Computed values

amorphous tantalum yttrium lanthanum oxide (Ta0.59Y0.22La0.19O2.09) by r2SCAN+rVV10 (remark: a learned potential made the glass) => vibrational entropy S_vib at room temperature 2.57 k_B per atom, zero-point energy (ZPE) 66.7 meV atom⁻¹
amorphous Se-Sb-S-Ge (28 at.% Sb, 20 at.% S and 10 at.% Ge, balance Se) by r2SCAN+rVV10 (remark: a learned potential made the glass) => vibrational entropy S_vib at room temperature 4.91 k_B per atom, zero-point energy (ZPE) 27.7 meV atom⁻¹
amorphous indium hafnium aluminum oxide (In0.57Hf0.25Al0.18O1.625) by r2SCAN+rVV10 (remark: a learned potential made the glass) => vibrational entropy S_vib at room temperature 2.48 k_B per atom, zero-point energy (ZPE) 67.1 meV atom⁻¹
amorphous SiBON (33.4 at.% Si, 7.8 at.% B, 18.8 at.% O and 39.9 at.% N) by r2SCAN+rVV10 (remark: a learned potential made the glass) => vibrational entropy S_vib at room temperature 1.27 k_B per atom, zero-point energy (ZPE) 115 meV atom⁻¹
Co-B-Ga glass (15 at.% B and 12 at.% Ga, balance Co) by r²SCAN (remark: a learned potential made the glass) => vibrational entropy S_vib at room temperature 3.28 k_B per atom, zero-point energy (ZPE) 44.4 meV atom⁻¹
amorphous In66Hf28Zn6 oxide by r2SCAN+rVV10 (remark: a learned potential made the glass) => vibrational entropy S_vib at room temperature 2.67 k_B per atom, zero-point energy (ZPE) 61.6 meV atom⁻¹
amorphous tantalum lanthanum niobium titanium oxide (Ta0.5La0.3Nb0.11Ti0.09O2.155) by r2SCAN+rVV10 (remark: a learned potential made the glass) => vibrational entropy S_vib at room temperature 2.56 k_B per atom, zero-point energy (ZPE) 67.2 meV atom⁻¹
amorphous IGO (In:Ga = 81:19) by r2SCAN+rVV10 (remark: a learned potential made the glass) => vibrational entropy S_vib at room temperature 2.65 k_B per atom, zero-point energy (ZPE) 61.7 meV atom⁻¹
amorphous Si80B20 oxynitride with 40% N by r2SCAN+rVV10 (remark: a learned potential made the glass) => vibrational entropy S_vib at room temperature 1.38 k_B per atom, zero-point energy (ZPE) 113 meV atom⁻¹
amorphous Si84Ba6B5La5 oxynitride with 22% N by r2SCAN+rVV10 (remark: a learned potential made the glass) => vibrational entropy S_vib at room temperature 1.73 k_B per atom, zero-point energy (ZPE) 102 meV atom⁻¹
amorphous Si-Ca-O (cation ratio Si:Ca = 85:15) by r2SCAN+rVV10 (remark: a learned potential made the glass) => vibrational entropy S_vib at room temperature 1.82 k_B per atom, zero-point energy (ZPE) 99.4 meV atom⁻¹
amorphous SiCaAlON (25 at.% Si, 16 at.% Ca, 2.2 at.% Al, 31.8 at.% O and 25 at.% N) by r2SCAN+rVV10 (remark: a learned potential made the glass) => vibrational entropy S_vib at room temperature 1.82 k_B per atom, zero-point energy (ZPE) 91.7 meV atom⁻¹
amorphous In81Mg19 oxide by r2SCAN+rVV10 (remark: a learned potential made the glass) => vibrational entropy S_vib at room temperature 2.60 k_B per atom, zero-point energy (ZPE) 61.3 meV atom⁻¹
amorphous Te-Sb (32 at.% Sb, balance Te) by r2SCAN+rVV10 (remark: a learned potential made the glass) => vibrational entropy S_vib at room temperature 6.13 k_B per atom, zero-point energy (ZPE) 16.3 meV atom⁻¹
amorphous zirconium titanium hafnium aluminum oxide (Zr0.33Ti0.3Hf0.23Al0.14O1.93) by r2SCAN+rVV10 (remark: a learned potential made the glass) => vibrational entropy S_vib at room temperature 2.14 k_B per atom, zero-point energy (ZPE) 73.3 meV atom⁻¹
amorphous Si-doped TeO2 (10 cation % Si) by r2SCAN+rVV10 (remark: a learned potential made the glass) => vibrational entropy S_vib at room temperature 2.80 k_B per atom, zero-point energy (ZPE) 65.0 meV atom⁻¹